| crystal | space group | theory | single-crystal elastic constant C44 [GPa] | single-crystal elastic constant C55 [GPa] | single-crystal elastic constant C66 [GPa] |
|---|---|---|---|---|---|
| orthorhombic TaNbGe | Pnma | DFT-r2SCAN | 120 | 87.3 | 155 |